First-principles data

* LiTaO₃ (R3c), Co diffusing interstitially, rhombohedral, charge state +3: hybrid DFT (HSE06) (remark: At the highest saddle the closed shell isn't the lowest electronic state; If the spin changes on the way, to 2 unpaired electrons, the barrier in r2SCAN could be as low as 1.93 eV; If the spin changes on the way, to 2 unpaired electrons, the barrier in HSE06 could be as low as 1.76 eV; If the spin changes on the way, to 4 unpaired electrons, the barrier in r2SCAN in the smaller cell could be as low as 2.35 eV) 3D migration barrier 2.96 eV
* RbNa₂CuO₂ (I4/mmm), in the unit cell of CsNa₂CuO₂: DFT (PBEsol) average nearest-neighbor distance ⟨dNN⟩ 2.216 Å, avg. NN distance at the Rb site (22 neighbors) 3.460 Å
* orthorhombic Ba₂SiO₄: DFT (r2SCAN) linear pressure coefficient of Eg 39.9 meV/GPa, theoretical derivative of the band gap with respect to ln V -3.16 eV, theoretical rate of change of the minimum vertical gap with the natural logarithm of volume -3.20 eV, inverse volume compressibility 79.1 GPa
* Nb₁₄RuPd (Cmmm): DFT (r2SCAN) L* (CIELAB colour) 84, a* value 0.00, CIE 1976 b* coordinate 5, CIELAB chroma 5